Compound	Space group	Method	Bulk modulus [GPa]
monoclinic BaMgB2O5	C2	DFT-r2SCAN	59
Ga3OCl5	P-1	DFT-r2SCAN	7
monoclinic Ba3V4O13	C2/c	DFT-r2SCAN	46
NH4VO(PO4)·H2O	P21	r2SCAN+U+rVV10	21
Ti2W3	R-3m	DFT-r2SCAN	223
tetragonal Mg3Pt2Hg	P4/mmm	DFT-r2SCAN	87
monoclinic BaSi2O2N2	P21/c	DFT-r2SCAN	71
tetragonal Sr2Pd3CuAs4	P-4m2	DFT-r2SCAN	92